Calculated properties

1. Sn4SbP2 [R-3m]: r2SCAN+rVV10 volume of the unit cell (hexagonal axes) 523.1 Å³, number of atoms in the cell 21, volume per atom 24.91 Å³
2. triclinic Be2Zn3CdSe3STe2 [P1, No. 1]: r2SCAN unit cell volume 274.9 Å³, number of formula units Z 1, volume per atom 22.91 Å³
3. SnP2S6 [R3]: PBE unit-cell volume (hexagonal axes, Z = 3) 736.6 Å³
4. monoclinic Ag2ZrF6 [P21/c, No. 14]: r2SCAN cell volume V (Z = 2) 304.9 Å³
5. tetragonal YPd5S [P4/mmm, No. 123]: MACE-MPA-0 (machine-learned potential) cell volume (7 atoms) 118.7 Å³
6. tetragonal RhZn2In [I-4m2, No. 119]: r2SCAN volume of the conventional unit cell 122.6 Å³, number of atoms in the cell 8
7. monoclinic K6AuBr5 [C2/m, No. 12]: r2SCAN+rVV10 unit cell volume (Z = 2) 842.6 Å³
8. orthorhombic B2AlAs3 [Imm2, No. 44]: r2SCAN unit cell volume 198.2 Å³, number of formula units Z 2
9. LiNi7Mo8O32 [P2]: r2SCAN cell volume V (48 atoms) 578.9 Å³
10. rhombohedral Zr2Mo2C3N [R-3m, No. 166]: PBEsol cell volume (hexagonal axes, Z = 3) 269.9 Å³
11. triclinic KCrSi3O8 [P-1, No. 2]: PBE+U cell volume V (Z = 2) 342.2 Å³
12. Ni3Sn2Sb2 [C2/m]: PBE volume of the conventional unit cell (Z = 2) 261.6 Å³
13. hexagonal BaAu3Ga2 [P6/mmm, No. 191]: BEEF-vdW volume of the unit cell (6 atoms) 139.8 Å³
14. monoclinic Co2Cu4Al [C2/m, No. 12]: EAM (force field) (remark: doubtful: it relaxed to a cell whose proportions differ from the given one's by over 8%) cell volume 171.8 Å³, number of atoms in the cell 14
15. rhombohedral GaAl3O6 [R3, No. 146]: r2SCAN unit cell volume (hexagonal axes) 263.1 Å³, number of formula units Z 3, volume per atom 8.770 Å³
16. monoclinic Fe2Pd8Ni [C2/m, No. 12]: MACE-MPA-0 (machine-learned potential) unit cell volume (Z = 2) 320.9 Å³
17. tetragonal ZrNbN2 [P4/mmm, No. 123]: r2SCAN conventional cell volume 45.53 Å³, number of atoms in the cell 4, volume per atom 11.38 Å³
18. orthorhombic TiTaMoCo [Imm2, No. 44]: r2SCAN+rVV10 unit cell volume 121.5 Å³, number of atoms in the cell 8
19. monoclinic W3VN4 [Pm, No. 6]: PBEsol unit cell volume (Z = 1) 90.42 Å³, volume per atom 11.30 Å³
20. tetragonal Cu4ZnGe2 [P4/mmm, No. 123]: r2SCAN volume of the unit cell 97.09 Å³, number of atoms in the cell 7
21. orthorhombic RhZn6 [Cmmm, No. 65]: vdW-DF-cx unit cell volume 205.4 Å³, number of atoms in the cell 14, volume per atom 14.67 Å³
22. monoclinic CsPmSiO4 [P21/m, No. 11]: r2SCAN unit-cell volume (14 atoms) 250.6 Å³
23. K2NiF4-type Sr2TiO4: optB88-vdW conventional cell volume (Z = 2) 194.2 Å³
24. rhombohedral PrThCo4 [R3m, No. 160]: r2SCAN cell volume (hexagonal axes, Z = 3) 296.5 Å³